{"formula": "Mg6SnSiNF", "sg": "F-43m", "xc": "HSE06", "cell volume (Z = 4) [Å³]": 656.8, "volume per atom [Å³]": 16.42}
{"formula": "HfSn2O6", "sg": "P-31m", "xc": "r2SCAN", "cell volume (9 atoms) [Å³]": 108.8}